{"formula": "orthorhombic RbCuS", "sg": "Pnma", "xc": "PBE", "magnetic moment per atom [Bohr magnetons per atom]": 0.00}
{"formula": "tetragonal WNbGeSi3", "sg": "P4mm", "xc": "PBEsol", "remark": "without LO-TO splitting", "highest-frequency Γ mode without LO–TO splitting [cm⁻¹]": 407}